Calculated properties

N3Cl (space group Cmc21), at 1 GPa
functional: HSE06+D3
theoretical electronic band gap: 3.8 eV

monoclinic Ga5Cu2Mg5 (space group C2/m, no. 12)
functional: r²SCAN
EFG tensor eigenvalue Vzz for Cu: 2.38 ×10²¹ V/m²
EFG asymmetry parameter η at the Cu site: 0.08
Cu NQCC (absolute value): 12.7 MHz
position of the highest-frequency peak in the copper NQR spectrum: 6.35 MHz

Y4Sb2Te (space group I-42d)
functional: r2SCAN+rVV10
absolute local spin moment on Y including SOC: 0.16 μ_B
total spin magnetic moment with spin-orbit coupling: 1.46 μB per formula unit

tetragonal PtBaGe3 (space group I4mm, no. 107), Cu replacing Pt, substituted fraction x = 1/5
functional: GGA-PBEsol
substitutional energy: 1.5 eV

CoC2N4H2 (space group Pnnm)
functional: r²SCAN
elastic shear modulus: 15.7 GPa
tensile modulus: 40.9 GPa
Poisson ratio (ν): 0.31
mass density: 2.53 g/cc
bulk modulus (K): 34.7 GPa
universal elastic anisotropy index: 8.8

cubic AlNaFr2H6 (space group Fm-3m, no. 225)
functional: r²SCAN
density of states effective mass for electrons: 0.37 m₀
Nc at room temperature: 5.7e+18 cm^-3
energy of the next conduction band above the lowest one: 3.68 eV
valence-band hole effective mass: 2.4 m₀
m*_DOS,h: 4.3 m₀
NV (300 K): 2.2e+20 cm^-3

D022 tantalum trialuminide (space group I4/mmm, no. 139), Pt replacing Al (site 2 of 2), substituted fraction x = 1/27
functional: GGA-PBEsol
remark: doubtful
substitutional energy: -0.9 eV

hexagonal SnPdLa (space group P-62m, no. 189)
functional: r²SCAN
EFG tensor eigenvalue Vzz for La: -3.20 ×10²¹ V/m²
EFG asymmetry parameter η at the La site: 0.97
La NQCC (absolute value): 15.9 MHz
position of the highest-frequency peak in the lanthanum NQR spectrum: 3.07 MHz
EFG tensor eigenvalue Vzz for Sn: 10.3 ×10²¹ V/m²
EFG asymmetry parameter η at the Sn site: 0.12